Calculated properties

At the DFT (r2SCAN) level, MgSc$_{6}$Te$_{2}$ (P$\bar{6}$2m, hexagonal) shows a states at the Fermi level of 0.82 per eV per atom. At the hybrid DFT (HSE06) level, Ag2PO4 (Fddd) shows a theoretical band gap of 0.0 eV. According to DFT (r2SCAN), Au$_{4}$MnPd$_{4}$ (I4/mmm, tetragonal) has an electrons per atom (filled shells, Mn 3d) of 5.4, a band centre from the Fermi level (filled shells, Mn 3d) of -3.27 eV, an electrons per atom (filled shells, Pd 4d) of 9.4, a band centre from the Fermi level (filled shells, Pd 4d) of -2.23 eV, an electrons per atom (filled shells, Au 5d) of 9.7 and a band centre from the Fermi level (filled shells, Au 5d) of -4.37 eV. According to DFT (r2SCAN), GaHRaSi (P3m1, trigonal) has an electron mass (in the ab plane) of 0.24 m_e and an electron mass (along c) of 1.1 m_e. According to r²SCAN+rVV10, AuKNaSb (Pmmn, orthorhombic) has a volume of 29 Å³/atom. At the DFT (r2SCAN) level, YTc2 (Fd-3m) shows an energy of formation of -0.1 eV/atom. At the DFT (r2SCAN) level, Na2BeTiS4 (I-4) shows an energy above hull of 87 meV/atom, a cohesive energy of 4.15 eV/atom and a density of 2.17 g/cm³. At the DFT-PBEsol level, GeHf$_{2}$O$_{8}$Zr (I$\bar{4}$2m, tetragonal) (remark: without LO-TO splitting) shows a top optical phonon of 739 cm-1. At the r²SCAN+rVV10 level, I$_{2}$NpS$_{2}$ (C2/m, monoclinic) shows a sizes of spin moments (with spin-orbit coupling, Np) of 2.85 μB. According to r²SCAN + spin-orbit coupling, Ba$_{4}$In$_{2}$S$_{5}$Te$_{2}$ (P4/mbm, tetragonal) has a valence spin splitting of 0.00 meV, a valence spin splitting coefficient α of 0.00 eV Å, a conduction spin splitting of 0.00 meV and a conduction spin splitting coefficient α of 0.00 eV Å. According to r²SCAN+rVV10, OTl$_{2}$ (R$\bar{3}$m, rhombohedral) has a distance to the next valence band of 0.75 eV. According to hybrid DFT (HSE06), the Zn–vacancy complex (Zn$_{\mathrm{Ga}}$–Vac$_{\mathrm{In}}$) in GaInO$_{4}$Zn (P2/m, monoclinic) (an ordered alloy) (remark: the host may rearrange around Zn_Ga–v_In(-1); Zn_Ga–v_In can rearrange into a lower defect) has a net spin moment (charge -1) of 1 μB. At the r²SCAN+rVV10 level, C$_{10}$H$_{10}$Br$_{2}$N$_{2}$Pd (C2/m, monoclinic) (remark: doubtful) shows a hole mass (harmonic mean over directions) of 4.198 m_e. According to DFT (r2SCAN), the (210) surface of Fe8NiRh7 (Pm-3m) has a surface energy of 2.3 J/m2. At the DFT (r2SCAN) level, Ga$_{2}$Sc$_{2}$Zn (P4/mbm, tetragonal) shows a plasma frequency of 3.87 eV, a rms Fermi velocity of 5.19 ×10⁵ m/s, a resistivity times mean free path of 18.1 ×10⁻¹⁶ Ω m², a lowest plasma frequency of 3.46 eV, a highest plasma frequency of 4.05 eV and a resistivity times mean free path along best axis of 17.8 ×10⁻¹⁶ Ω m². According to r²SCAN+rVV10, CuSbTe (C2/m) has an electrons per atom (filled shells, Cu 3d) of 9.8, a band centre from the Fermi level (filled shells, Cu 3d) of -3.14 eV, an electrons per atom (filled shells, Sb 5s) of 1.8, a band centre from the Fermi level (filled shells, Sb 5s) of -9.73 eV, an electrons per atom (filled shells, Sb 5p) of 3.1 and a band centre from the Fermi level (filled shells, Sb 5p) of -3.84 eV. According to r²SCAN+D3(BJ), Br$_{4}$S$_{3}$SeZn$_{4}$ (P1, triclinic) has a volume of 24 Å³/atom. According to SevenNet-l3i5 (machine-learned potential), NiW$_{5}$ (Cmmm, orthorhombic) has a shear modulus (Hill average) of 63.39 GPa, a Young's modulus (Hill average) of 176.2 GPa, a Poisson's ratio (Hill average) of 0.390, a longitudinal speed of sound in a polycrystal of 4.489 km/s, a transverse speed of sound in a polycrystal of 1.905 km/s and an elastic Debye temperature of 257.2 K. According to DFT (r2SCAN), Co$_{5}$PSi$_{9}$ (P$\bar{1}$, triclinic) has a bulk modulus of 197 GPa. According to DFT-PBEsol, Ag$_{2}$AuPdSn$_{6}$ (P2, monoclinic) (-0.8% uniaxial strain along [100]) has a volume of 23 Å³/atom. According to DFT (r2SCAN), Al$_{3}$Ca$_{2}$InPt$_{4}$ (P$\bar{4}$m2, tetragonal) has an electrons per atom (filled shells, Al 3p) of 2.3 and a band centre from the Fermi level (filled shells, Al 3p) of -3.49 eV. At the DFT (r2SCAN) level, Hf$_{3}$Pt$_{4}$ (R$\bar{3}$, rhombohedral) shows a theoretical band gap with spin-orbit coupling of 0.00 eV. According to r²SCAN with HSE06 band edges, C on As's site in CaCuAs (P63/mmc) has a transition level above valence band (0/-1) of 0.01 eV and a transition level below conduction band (0/-1) of 0.51 eV. According to DFT (r2SCAN), trirutile-type MgO$_{6}$Ta$_{2}$ (at 600 K) has a lattice thermal conductivity of 3.3 W/(m K), an isotopically pure lattice thermal conductivity of 3.3 W/(m K), a lattice thermal conductivity in 100 nm grains of 2.7 W/(m K), a lattice thermal diffusivity of 0.98 mm²/s, an isochoric heat capacity of 3.34 MJ/(m³ K) and a heat capacity weighted anharmonic linewidth percent of frequency of 7.8. At the r²SCAN+rVV10 level, Rb$_{2}$Se$_{4}$Si (C2/m, monoclinic) shows a mean electron mass of 1.30 m_e. At the M06-SX level, Ca$_{3}$OTe$_{2}$ (P$\bar{3}$m1, trigonal) shows a theoretical smallest direct gap of 1.997 eV and a hole mass (harmonic mean over directions) of 0.359 m_e. At the r²SCANh level, chalcopyrite AlCuS$_{2}$ shows a net moment of 0.0 μB/atom. At the rev-vdW-DF2 level, rutile-type F$_{2}$Mn (remark: in its own antiferromagnetic order) shows a net moment of 0.0 μB/atom. At the DFT (r2SCAN) level, SiTa$_{2}$ (I4/mcm, tetragonal) shows a theoretical band gap of 0.0 eV. In experiments on it, the band gap is 0 eV (metallic, no gap). According to r²SCAN + spin-orbit coupling, electrons in the conduction band of AlSe (P6$_{3}$/mmc, hexagonal) has a Seebeck coefficient at 600 K (doping 1e+18 per cm³) of -622 μV/K, a Seebeck coefficient at 600 K (doping 1e+19 per cm³) of -424 μV/K, a Seebeck coefficient at 600 K (doping 1e+20 per cm³) of -234 μV/K and a Seebeck coefficient at 600 K (doping 1e+21 per cm³) of -82 μV/K. At the r²SCAN+rVV10 level, CdMgSe$_{2}$ (R3m, rhombohedral) (at 300 K) shows a lattice thermal conductivity of 7.4 W/(m K), an isotopically pure lattice thermal conductivity of 7.7 W/(m K), a lattice thermal conductivity in 100 nm grains of 4.2 W/(m K), a lattice thermal diffusivity of 5.2 mm²/s, an isochoric heat capacity of 1.43 MJ/(m³ K) and a heat capacity weighted anharmonic linewidth percent of frequency of 1.4. At the SevenNet-0 (machine-learned potential) level, Cs$_{2}$F$_{4}$O$_{2}$Os (C2/m, monoclinic) shows an energy of formation of -2.1 eV/atom.